monoclinic HfO$_2$, Ca atom occupying a Hf lattice site adjacent to an Y atom occupying a Hf lattice site (Ca$_{\mathrm{Hf}}$–Y$_{\mathrm{Hf}}$) by HSE06 (remark: the host may rearrange around Ca_Hf–Y_Hf(-1); the host may rearrange around Ca_Hf(0)) -> binding energy (positive if they attract) (Ca_Hf(0) + Y_Hf(-1) → Ca_Hf–Y_Hf(-1)) 0.49 eV